{"compound": "BaCo2Sn2O7", "space_group": "#12", "method": "r2SCAN+U", "C_V at 50 K [J/(mol K)]": 40, "C_V at 100 K [J/(mol K)]": 112, "C_V at 200 K [J/(mol K)]": 200, "C_V at 298 K [J/(mol K)]": 242, "C_V at 600 K [J/(mol K)]": 282, "C_V at 1000 K [J/(mol K)]": 293}
{"compound": "Ag6ZrF12", "space_group": "#148", "method": "DFT-r2SCAN", "C_V at 50 K [J/(mol K)]": 173, "C_V at 100 K [J/(mol K)]": 300, "C_V at 200 K [J/(mol K)]": 401, "C_V at 298 K [J/(mol K)]": 435, "C_V at 600 K [J/(mol K)]": 464, "C_V at 1000 K [J/(mol K)]": 469}
{"compound": "Li2ZnW2O8", "space_group": "P-1", "method": "DFT-r2SCAN", "C_V at 50 K [J/(mol K)]": 34, "C_V at 100 K [J/(mol K)]": 92, "C_V at 200 K [J/(mol K)]": 187, "C_V at 298 K [J/(mol K)]": 239, "C_V at 600 K [J/(mol K)]": 296, "C_V at 1000 K [J/(mol K)]": 313}
{"compound": "alpha-CsHF2", "space_group": "#140", "method": "DFT-r2SCAN", "C_V at 50 K [J/(mol K)]": 38.0, "C_V at 100 K [J/(mol K)]": 56.4, "C_V at 200 K [J/(mol K)]": 65.6, "C_V at 298 K [J/(mol K)]": 71.2, "C_V at 600 K [J/(mol K)]": 84.8, "C_V at 1000 K [J/(mol K)]": 92.8, "lab value": "heat capacity = 87.3 J/(mol K) (single crystal, 298 K)"}